PET-OMAD-S (machine-learned potential) predicts that TaIrSn [F-43m] has a VRH shear modulus G of 62.42 GPa, a VRH Young's modulus of 169.6 GPa, an elastic tensor component C11 of 275.7 GPa, an elastic tensor component C12 of 161.2 GPa, an elastic tensor component C44 of 66.10 GPa and a Poisson's ratio (Hill) of 0.358.
r2SCAN+U predicts that orthorhombic ZnMnF4 [Pnc2, orthorhombic] has a hole effective mass along [001] of 11 m0, a mh* (∥ a) of 13 m0 and a hole effective mass along the b axis of 21 m0.
r²SCAN predicts that tetragonal Sc4HfAl5 [P4/mmm, tetragonal] has a reflectivity at 450 nm of 48 %, a reflectivity at 550 nm of 50 %, a reflectivity at 633 nm of 53 % and a reflectivity at 650 nm of 53 %.
r2SCAN+rVV10 predicts that Nb(110) on Ca-ended CaZrO3(010) (orthorhombic perovskite structure) (remark: this method failed a lab check: a work of adhesion's change between two substrates) has a work of interfacial separation per unit area of 1.49 J/m^2, a work of adhesion Wad (at most 2γ_metal) of 1.49 J/m^2 and a Young's contact angle of 113 °.
HISS gives tetragonal VNb2W3 [P4/mmm, tetragonal] an average volume per atom of 16 Å^3/atom.
r2SCAN+rVV10 predicts that monoclinic Ca5SnBr12 [C2/m, monoclinic] has an E_above_hull of 7 meV atom⁻¹, an E_coh per atom of 3.84 eV per atom, a mass density of 3.63 g/cc and a ΔEf with SOC of -2.042 eV per atom.
r2SCAN with HSE06 band edges predicts that the point defect O_i in YAG (YAG) has a (+/0) charge transition level above the VBM of 1.14 eV, a (+/0) charge transition level below the CBM of 5.12 eV, a (0/2-) charge transition level above the VBM of 3.53 eV and a (0/2-) charge transition level below the CBM of 2.72 eV.
r²SCAN predicts that a neutral Au vacancy (site 3 of 3) in Ba2Au4Ga3Sn [P-4m2] (30-atom cell) has a mean outward displacement of first-shell atoms from the defect site of 0.010 Å and a maximum displacement of a host atom from its unrelaxed position of 0.250 Å.